First-principles data

Calculations on HgSbF6 [P42/mcm] with r2SCAN yield a distance to the convex hull of 87 meV atom⁻¹, a cohesive energy of 3.16 eV atom⁻¹, a theoretical density of 5.59 g/cc and an E_form (SOC) of -2.111 eV atom⁻¹.
With HSE06, we obtain for BaAgPuTe3 [Cmcm] a theoretical minimum direct energy gap of 1.42 eV.
Calculations on Ag4O3 [I41/amd] with PBEsol yield a lowest optical phonon frequency at Γ (imaginary shown as negative) of 32.15 cm^-1.
Calculations on RbI (110) [Fm-3m] grown on RbLaS2 (10-14) [R-3m] with r2SCAN+rVV10 yield a work of separation per unit area of 0.28 J/m², a shortest film–substrate distance of 3.29 Å and an interface dipole barrier of -0.02 eV.
Calculations on a H_i center in BTe [C2/m] with r2SCAN+rVV10, against HSE06's band edges (remark: relaxed again to an a axis 8% shorter than its try's) yield a depth of the donor charge transition level from the CBM of 1.19 eV, an energy of the defect's acceptor level (E_VBM = 0) of 1.19 eV, an ionisation energy of the defect's deepest level with respect to the closer band edge of 0.89 eV and a H⁺ interstitial formation energy at the valence band edge of 1.17 eV.
Calculations on Y6AgZn3 [P21/m] with r2SCAN yield a Drude plasma frequency of 1.52 eV, an rms Fermi velocity ⟨v_F²⟩^(1/2) of 1.63 ×10⁵ m/s, a ρλ of 38.9 ×10⁻¹⁶ Ω m², a minimum unscreened plasma frequency of 1.34 eV, a largest principal plasma frequency of 1.63 eV and a ρλ product along the best axis of 35.3 ×10⁻¹⁶ Ω m².
With PET-OMat-S (machine-learned potential), we obtain for Sc2Se3 [Immm] an E_form of -1.68 eV atom⁻¹.
With HSE06, we obtain for a V_Se center in rock-salt calcium selenide [Fm-3m] (remark: further charges may be stable) a trap level Et − Ev (+/2+) of 1.33 eV, a trap depth Ec − Et (+/2+) of 1.63 eV, a trap level Et − Ev (0/+) of 2.34 eV and a trap depth Ec − Et (0/+) of 0.62 eV.
With optPBE-vdW, we obtain for CePdGa6 [P4/mmm] an E_form of -0.45 eV atom⁻¹.
With HSE06 + SOC, we obtain for hole carriers in barium zirconate (BaZrO3) [Imma] a thermoelectric power at 300 K and a carrier density of 1e+18 cm⁻³ of 740 μV K⁻¹, a thermoelectric power at 300 K and a carrier density of 1e+19 cm⁻³ of 542 μV K⁻¹, a thermoelectric power at 300 K and a carrier density of 1e+20 cm⁻³ of 346 μV K⁻¹ and a thermoelectric power at 300 K and a carrier density of 1e+21 cm⁻³ of 158 μV K⁻¹.
Calculations on Pb (001) in contact with YVO4 (100) (zircon type) with r2SCAN+rVV10 (remark: this method failed a lab check: a work of adhesion's change between two substrates) yield an interface separation energy of 0.42 J/m², an adhesion work (no more than twice the surface energy of the metal) of 0.42 J/m² and a contact angle θ of 96 degrees.
With HSE06, with r2SCAN's spin-orbit correction, we obtain for hexagonal YGaO3 [P63cm] a theoretical energy gap of the photodiode's absorbing layer of 4.74 eV.